hybrid DFT (HSE06) gives trigonal YAuTe₂ (yttrium gold telluride) in P3m1 a total magnetic moment per atom of 0.0 Bohr magnetons per atom.

r2SCAN+U predicts that orthorhombic GdTi₂O₅ (gadolinium titanium oxide) in Pbam has a total magnetic moment per atom of 0.0 Bohr magnetons per atom.

DFT (r2SCAN) predicts that tetragonal vanadium oxytrifluoride in P4̄2₁m has a total magnetic moment per atom of 0.0 Bohr magnetons per atom.

DFT-PBEsol predicts that cubic HfFe₂Al intermetallic in Fm3̄m (+1% [110] uniaxial strain) has a total magnetic moment per atom of 0.2 Bohr magnetons per atom.

r2SCAN+rVV10 predicts that Tl3AmSe3 in P21/m has a total magnetic moment per atom of 0.9 Bohr magnetons per atom.

TPSS predicts that defect chalcopyrite manganese gallium selenide (+1% [001] uniaxial strain) has a total magnetic moment per atom of 0.7 Bohr magnetons per atom.

DFT (r2SCAN) predicts that hexagonal CrIrGa intermetallic in P6̄2m has a total magnetic moment per atom of 0.0 Bohr magnetons per atom.

r2SCAN+rVV10 predicts that cubic La₃Au₃Bi₄ intermetallic in I4̄3d has a total magnetic moment per atom of 0.0 Bohr magnetons per atom.

r2SCAN+U predicts that rhombohedral Ba₂FeOsO₆ (barium iron osmium oxide) in R3̄m has a total magnetic moment per atom of 0.2 Bohr magnetons per atom.

r2SCAN+U predicts that triclinic MgIn₆WO₁₂ (magnesium indium tungsten oxide) in P1̄ has a total magnetic moment per atom of 0.0 Bohr magnetons per atom.

r2SCAN+rVV10 predicts that monoclinic C₁₂H₈Cl₂N₄Ni in P2₁/c has a total magnetic moment per atom of 0.1 Bohr magnetons per atom.

DFT (r2SCAN) predicts that Mg2Sn2Sb3N in C2 has a total magnetic moment per atom of 0.0 Bohr magnetons per atom.